* orthorhombic PtCuSbS3 (space group P2_12_12_1): HSE06 hybrid DFT computed band gap E_g 1.3 eV
* AgScW2O8 (space group C2/m): HSE06 hybrid DFT computed band gap E_g 4.2 eV